DFT results

- B2 nickel monoaluminide, +1.5% shear strain between [110] and [001]: GGA-PBEsol softest optical mode frequency at q = 0 (negative if unstable) 293.4 cm⁻¹
- scandium niobate in Pnc2, Nb self-interstitial: DD-RSH-CAM (remark: further charges may be stable) transition level (5+/4+) above E_v 3.35 eV, transition level (5+/4+) below E_c 2.56 eV, transition level (4+/3+) above E_v 3.47 eV, transition level (4+/3+) below E_c 2.43 eV, transition level (3+/1+) above E_v 4.20 eV, transition level (3+/1+) below E_c 1.71 eV
- TaNb₆Rh₂ intermetallic in C2/m: r2SCAN meta-GGA small-sphere absorption in water over the 400–700 nm range 12 μm²/μm³, small-sphere absorption in water over the 700–1350 nm range 2.7 μm²/μm³
- Ba2LaRh in P4/nmm: r2SCAN+rVV10, with independent particles extinction coefficient κ of the film at a wavelength of 248 nm 1.57, thin-film refractive index (n) at λ = 248 nm 1.08
- PmB₃H₁₂ in Fm3̄c: r2SCAN shifted to the HSE06 gap optical absorption edge at 10 μm⁻¹ (direct transitions only) 5.95 eV, absorption coefficient at 589 nm from direct transitions 0.00 per μm, ideal PCE at 0.5 μm absorber thickness (direct transitions only) 0.0 %
- AgH3NBr in P21/m: r2SCAN+D3(BJ) (remark: doubtful: it includes the strain energy of another functional's geometry) formation energy from the elements -0.47 eV/atom
- bismuth molybdenum oxide Bi₆MoO₁₂ in R3̄: r2SCAN meta-GGA bulk modulus B_0 69 GPa
- W₃Ti intermetallic in Ama2: GGA-PBEsol bulk resistivity at room temperature 78.2 μΩ cm
- scandium zirconium oxide Sc₄ZrO in C2/c, (301)-oriented surface, Sc₄ZrO termination above Sc₄ZrO: r2SCAN meta-GGA outward shift δz of outer Sc atoms with respect to mid-slab -0.01 Å, outward shift δz of outer Zr atoms with respect to mid-slab -0.23 Å, outward shift δz of outer O atoms with respect to mid-slab -0.21 Å
- ZnS(110) [F4̄3m]/Ga₂AsP(112) [P4̄m2] [zincblende (110)] interface, lattice match 2: HSE06 hybrid DFT (remark: not checked against measurements) E_v(ZnS) - E_v(Ga₂AsP) -1.40 eV, E_c(ZnS) - E_c(Ga₂AsP) 0.24 eV
- C₄H₁₂Cl₃CuN₂ in C2/c: r2SCAN+rVV10 shifted to the HSE06 gap refractive index n (λ → ∞) 1.68, high-frequency dielectric constant ε_∞ 2.83, 589 nm refractive index 1.70, birefringence Δn at long wavelengths 0.051, Δn at 589 nm 0.055, Abbe's number 49
- yttrium copper nitride Y₆Cu₂N in P2₁/c: r2SCAN meta-GGA principal component of the electric field gradient at the copper site 2.47 ×10²¹ V/m², copper electric field gradient (EFG) asymmetry parameter 0.43, magnitude of the Cu quadrupole coupling constant 13.1 MHz, highest nuclear quadrupole resonance frequency of copper 6.76 MHz, principal component of the electric field gradient at the nitrogen site 0.37 ×10²¹ V/m², nitrogen electric field gradient (EFG) asymmetry parameter 0.53
- Al4TiO8 in C2/m, interstitial O, in the growth that favours it most: r2SCAN with HSE06 band edges formation energy for E_F in the middle of the band gap 3.42 eV
- La4Te3 in C2/m: r2SCAN+rVV10 N(E_F) including spin-orbit coupling 0.63 per eV per atom
- IrCu₄Zn intermetallic in Cmmm: r2SCAN meta-GGA imaginary part of the dielectric constant due to interband transitions at 3 eV 12, imaginary part of the dielectric constant due to interband transitions at 5 eV 6.3
- calcium palladium germanide CaPdGe₂ in Immm: r2SCAN meta-GGA product of resistivity and electron mean free path along the least favourable axis 52.3 ×10⁻¹⁶ Ω m²
- cesium cobalt selenide Cs₂CoSe₂ in Ibam: r2SCAN+rVV10 single-crystal elastic constant C11 33.8 GPa, single-crystal elastic constant C12 15.2 GPa, single-crystal elastic constant C13 13.4 GPa, single-crystal elastic constant C22 41.7 GPa, single-crystal elastic constant C23 9.4 GPa, single-crystal elastic constant C33 55.0 GPa
- RuCoAl intermetallic in Cmcm: PET-OMat-S (machine-learned potential) softest optical mode frequency at q = 0 (negative if unstable) 25.24 cm⁻¹
- NbCo4Ru in F-43m: r2SCAN meta-GGA site-resolved magnetic moment (Nb) -0.40 μ_B, site-resolved magnetic moment (Co) 1.89 μ_B, site-resolved magnetic moment (Ru) 0.99 μ_B
- GaVO4 in I-4: r2SCAN meta-GGA powder SHG coefficient 2.63 pm/V, largest second-harmonic generation d coefficient for all-parallel polarisations 3.60 pm/V, Miller's delta 0.460 pm/V
- Cs2SrMgI6 in Fm-3m: r2SCAN+rVV10 mean atoms-in-molecules (AIM) basin volume for Cs 44.6 Å³, mean atoms-in-molecules (AIM) basin volume for Sr 19.4 Å³, mean atoms-in-molecules (AIM) basin volume for Mg 6.4 Å³, mean atoms-in-molecules (AIM) basin volume for I 54.9 Å³
- Cs₂Mg(H₂P₂O₇)₂·2H₂O in P1̄, n-type conduction: r2SCAN+SOC Seebeck coefficient α for a doping density of 1e+18/cm³ at 900 K -548 uV/K, Seebeck coefficient α for a doping density of 1e+19/cm³ at 900 K -351 uV/K, Seebeck coefficient α for a doping density of 1e+20/cm³ at 900 K -167 uV/K
- Ni₃Cd intermetallic in Pmm2, on the lattice of Ni3Ag: GGA-PBEsol calculated band gap E_g 0.00 eV
- magnesium manganese oxide MgMnO₄ in Cmcm: r2SCAN+U r2SCAN+U BTE phonon MFP at 50% thermal conductivity accumulation at room temperature 17.5 nm, Γ_4ph/Γ_total of heat-carrying phonons at room temperature (r2SCAN+U, BTE) 9.0 %
- cesium lanthanum dysprosium selenide Cs₃La₂DySe₆ in C2/m: r2SCAN+rVV10 shifted to the HSE06 gap refractive index n (λ → ∞) 2.25, high-frequency dielectric constant ε_∞ 5.06, 589 nm refractive index 2.39, birefringence Δn at long wavelengths 0.082, Δn at 589 nm 0.113, Abbe's number 11
- iridium monoboride in P4/nmm: r2SCAN meta-GGA imaginary part of the dielectric constant due to interband transitions at 0.5 eV 9.1, imaginary part of the dielectric constant due to interband transitions at 0.75 eV 14, imaginary part of the dielectric constant due to interband transitions at 1 eV 30, imaginary part of the dielectric constant due to interband transitions at 1.25 eV 36, imaginary part of the dielectric constant due to interband transitions at 1.5 eV 40, imaginary part of the dielectric constant due to interband transitions at 2 eV 23
- RhPtCuIn intermetallic in F4̄3m: r2SCAN meta-GGA reflectance at a wavelength of 450 nm 51 %, reflectance at a wavelength of 550 nm 52 %, reflectance at a wavelength of 633 nm 56 %, reflectance at a wavelength of 650 nm 57 %
- strontium lead indium iodide SrPbIn₄I₈ in I4̄: r2SCAN+rVV10 volume per atom 37.7 Å³ per atom
- La₃YAl₂ intermetallic in Pmc2₁: r2SCAN meta-GGA product of resistivity and electron mean free path along the least favourable axis 33.9 ×10⁻¹⁶ Ω m²
- In₂Ir₂Co₂MnTi in P4̄m2: r2SCAN+SOC spin magnetisation 0.54 T
- yttrium aluminum vanadium sulfide Y₃AlVS₇ in P6₃, at 300 K: r2SCAN meta-GGA phonon thermal conductivity 2.2 W/mK, phonon thermal conductivity of the isotopically pure crystal 2.2 W/mK, κ_L at 100 nm grain size 1.5 W/mK, lattice component of thermal diffusivity 1.2 mm²/s, isochoric heat capacity per unit volume 1.80 MJ/(m³ K), anharmonic phonon linewidth as a percentage of phonon frequency (weighted by heat capacity) 1.5
- cesium copper cobalt chloride CsCuCo₂Cl₈ in R3̄: r2SCAN+U+rVV10 magnitude of the Cu quadrupole coupling constant 2.19 MHz, highest nuclear quadrupole resonance frequency of copper 1.09 MHz, principal component of the electric field gradient at the cobalt site 0.27 ×10²¹ V/m², cobalt electric field gradient (EFG) asymmetry parameter 0.00, magnitude of the Co quadrupole coupling constant 2.77 MHz, highest nuclear quadrupole resonance frequency of cobalt 0.593 MHz